DFT results

Within r2SCAN with the coupling to phonons, Pb₂Pr₄Cl₃ in #164 is found to have a r2SCAN Sommerfeld coefficient of 7.83 mJ/(mol K²).
Within r2SCAN with the coupling to phonons, RbAg2In9 in I41/amd is found to have a r2SCAN Sommerfeld coefficient of 27.67 mJ/(mol K²).
Mg2In6Sn in P-1 was studied in r2SCAN with the coupling to phonons, where its r2SCAN Sommerfeld coefficient equals 16.94 mJ/(mol K²).